DFT results

With rMS-RPBEl, we obtain for LaCu2BiO2Se2 (P4mm) a unit cell volume of 142.7 Å³ and a number of formula units Z of 1. With DFT-PBEsol, we obtain for NiCu2Sn4 (R-3m) a unit cell volume (hexagonal axes) of 401.8 Å³ and a number of formula units Z of 3. With DFT-PBEsol, we obtain for Ga2AlInAsBi3 (Cm) a unit cell volume of 492.0 Å³ and a number of atoms in the cell of 16. With DFT-r2SCAN, we obtain for In2C (P2) a unit cell volume (72 atoms) of 1556 Å³.